Computed values

* SnHfS4 in I4_1/a, #88: SevenNet-l3i5 (machine-learned potential) unit-cell volume 514.3 Å³, number of atoms in the cell 24, volume per atom 21.43 Å³